Compound & Space group & System & Theory & Remark & Result \\
\hline
Cu3Au-type PtCu₃ & - & external pressure of 6 GPa & PBEsol & - & intraband plasma frequency ωp (isotropic average) 6.729 eV; direction-averaged ρλ 8.391 10⁻¹⁶ Ω m² \\
Ga3 N2 P1 & P3m1, no. 156 & - & PBEsol & doubtful & intraband plasma frequency ωp (isotropic average) 2.072 eV; ab-plane unscreened plasma frequency 2.269 eV; ħω_p,c 1.607 eV; ρλ figure of merit for c-axis transport 118.0 10⁻¹⁶ Ω m² \\